According to MACE-MPA-0 (machine-learned potential), LaYCu₂O₄ [#164] has a volume of the conventional unit cell (Z = 1) of 136.7 Å³.